When LiBeAs [P4/nmm, No. 129] is calculated with DFT (LDA), the unit cell volume is 81.94 Å³, the number of atoms in the cell is 6 and the volume per atom is 13.66 Å³.